Computed values

crystal	symmetry	theory	result
CdHg$_4$S$_4$Te	R3m	MACE-MPA-0 (machine-learned potential)	unit-cell volume (hexagonal axes) 865.1 Å³; number of formula units Z 3
MAB phase Mn2AlB2	Cmmm	r2SCAN	volume of the unit cell 96.20 Å³; number of formula units Z 2; volume per atom 9.620 Å³
C$_{11}$H$_{11}$N$_3$O$_2$S	P$\bar{1}$	r2SCAN+rVV10	volume of the unit cell (56 atoms) 538.2 Å³
HfSn$_2$GeO$_8$	Cmm2	PBEsol	cell volume 277.4 Å³; number of formula units Z 2; volume per atom 11.56 Å³
Y3AlSb4	R3m	r2SCAN+rVV10	unit cell volume (hexagonal axes) 712.8 Å³; number of atoms in the cell 24
YbHOSe	P2$_1$/m	PBEsol	volume of the conventional unit cell (Z = 2) 123.2 Å³; volume per atom 15.40 Å³
ordered HgS$_{0.25}$Te$_{0.75}$	P3m1	r2SCAN+D3(BJ)	volume of the unit cell 259.9 Å³; number of atoms in the cell 8
MgNi$_5$	Cmmm	r2SCAN	unit cell volume 135.9 Å³; number of formula units Z 2
orthorhombic germanium disulfide	-	r2SCAN+rVV10	unit cell volume 1824 Å³; number of atoms in the cell 72
Zr$_2$InZn	P4/mmm	r2SCAN	unit cell volume (Z = 1) 80.36 Å³; volume per atom 20.09 Å³
Cr$_4$Ru	I4/m	MACE-MPA-0 (machine-learned potential)	conventional cell volume 121.7 Å³; number of atoms in the cell 10
Sn$_4$C$_2$TeSe	P$\bar{6}$m2	PBEsol	cell volume V 158.7 Å³; number of formula units Z 1
ordered Sn$_{0.5}$Si$_{0.5}$O$_2$	C2	MACE-MPA-0 (machine-learned potential)	unit cell volume (24 atoms) 450.2 Å³; volume per atom 18.76 Å³
Cs$_3$Ag$_3$Sb$_2$	R$\bar{3}$m	PBEsol	cell volume V (hexagonal axes, Z = 3) 854.6 Å³; volume per atom 35.61 Å³
SrCuP	F$\bar{4}$3m	MACE-MPA-0+D3(BJ) (machine-learned potential)	cell volume V (12 atoms) 265.8 Å³; volume per atom 22.15 Å³
Cd4TeSe3	P-43m	optB88-vdW	volume of the unit cell 252.6 Å³; number of formula units Z 1; volume per atom 31.57 Å³
Na$_2$CaPd$_2$	I4/mmm	r2SCAN	conventional cell volume 231.1 Å³; number of formula units Z 2
TaSiC$_2$	P$\bar{4}$m2	PET-OMat-S (machine-learned potential)	unit cell volume 49.58 Å³; number of atoms in the cell 4
cuprous oxide	Pn$\bar{3}$m	PBEsol	unit cell volume 75.17 Å³; number of atoms in the cell 6; volume per atom 12.53 Å³
SrZrN$_2$	R$\bar{3}$m	r2SCAN	unit cell volume (hexagonal axes) 174.9 Å³; number of formula units Z 3
H4NI	P4/nmm	PET-MAD-S 1.6+D3(BJ) (machine-learned potential)	unit cell volume 157.1 Å³; number of formula units Z 2
CaIn7Sn	Fmm2	PBEsol	unit cell volume 924.5 Å³; number of atoms in the cell 36
RbNa2CuO2	I4mm	PBEsol	conventional cell volume (Z = 2) 207.1 Å³
K$_2$PtSi$_2$	P$\bar{3}$m1	r2SCAN	cell volume (5 atoms) 186.0 Å³